Tm3Os (Pnma)
functional: DFT-r2SCAN
atomic volume: 25 A^3/atom

Sc4Ge2O4Te (I4/mmm)
functional: DFT-r2SCAN
shear modulus G: 49 GPa
Young's modulus (Y): 126 GPa